DFT results

r2SCAN predicts that the (1 3 1) face of N3Y2Zr in C2/m has a surface formation energy of 1.28 J/m2.
PBEsol gives the (0 1 0) face of Pt6Rh2Ru in C2/m (5.8 Å film) a surface formation energy of 2.50 J/m2.
EAM (force field) predicts that the (10-10) face of Co3FePd2 in P-3m1 (4.5 Å film) has a surface formation energy of 1.84 J/m2.
r2SCAN+rVV10 gives the (11-20) surface of In4AsP3 in P63mc a surface formation energy of 0.73 J/m2.
SG4 predicts that the (1 1 0) face of AlCuRhSc in F-43m (13.1 Å film) (remark: doubtful: it includes the strain energy of another functional's geometry) has a surface formation energy of 1.60 J/m2.
r2SCAN gives the (3 3 1) face of LuRh2Tl in Fm-3m a surface formation energy of 1.49 J/m2.
r2SCAN+rVV10 predicts that the (1 1 0) face of Br10O4Pb9 in P4/n (terminated by half a layer of PbBr, with Br beneath) has a surface formation energy of 0.33 J/m2.
r2SCAN predicts that the (11-23) surface of BaAuAs in P63/mmc has a surface formation energy of 0.67 J/m2.
r2SCAN predicts that the (2 1 1) face of F6GePd in Fm-3m (remark: may be polar) has a surface formation energy of 0.70 J/m2.
r2SCAN predicts that the (111) surface of Ti2GaGe3 in C222 has a surface formation energy of 1.30 J/m2.
r2SCAN gives the (1 0 1) face of Ca4Ge5O24Sr4Ti3 in P1 a surface formation energy of 1.28 J/m2.
r2SCAN predicts that the (0 0 1) face of alpha-BiO4Ta has a surface formation energy of 0.94 J/m2.